{"formula": "thallium bismuth selenide (TlBiSe₂)", "sg": "R3̄m", "xc": "r²SCAN+rVV10", "energy above hull [meV/atom]": 0.0, "cohesive energy [eV/atom]": 3.08, "density [g/cm³]": 8.05, "formation energy with spin-orbit coupling [eV/atom]": -0.404}
{"formula": "RbTl2F3", "sg": "Pmc21", "xc": "r²SCAN+rVV10", "energy above hull [meV/atom]": 37, "cohesive energy [eV/atom]": 3.56, "density [g/cm³]": 7.33, "formation energy with spin-orbit coupling [eV/atom]": -2.141}